Computed values

Cu4O(PO4)2 (P-1) | r2SCAN+U | total magnetic moment 0.00 μB/formula unit
KTl3Br4 (Pm-3m) | r2SCAN+rVV10 | total magnetic moment 0.00 μB/formula unit
CsAlGeSi4 (P4_2/mmc) | DFT (r2SCAN) | total magnetic moment 0.00 μB/formula unit
CrRhF6 (R-3) | DFT-PBE | total magnetic moment 3.00 μB/formula unit
MgGe64 (P-43m) | r2SCAN+rVV10 | total magnetic moment 0.00 μB/formula unit
MnFe (Pm-3m) | DFT-PBEsol (remark: other calculations of this phase find no net moment) | total magnetic moment 3.04 μB/formula unit
Ba2PF (R-3m) | DFT (r2SCAN) | total magnetic moment 0.00 μB/formula unit
NaAu2P (I4_1/amd) | r2SCAN+rVV10 | total magnetic moment 0.00 μB/formula unit
LiNdCl4 (I41/a) | r2SCAN+rVV10 (remark: 4f moments left out) | total magnetic moment 0.00 μB/formula unit
PtHgGa (P4/nmm) | DFT (r2SCAN) | total magnetic moment 0.00 μB/formula unit
La3NiPt8 (Cm) | DFT (r2SCAN) | total magnetic moment 0.00 μB/formula unit
SrMg2O3 (Pmmn) | r2SCAN+rVV10 | total magnetic moment 0.00 μB/formula unit
cupric molybdate-III | DFT (r2SCAN) | total magnetic moment 0.00 μB/formula unit
NaZnIn2(PO4)3 (C2/c) | DFT (r2SCAN) | total magnetic moment 0.00 μB/formula unit
Tl2SnTe5 (I4/mcm) | r2SCAN+rVV10 | total magnetic moment 0.00 μB/formula unit
RbNaRhCl6 (P312) | r2SCAN+rVV10 | total magnetic moment 0.00 μB/formula unit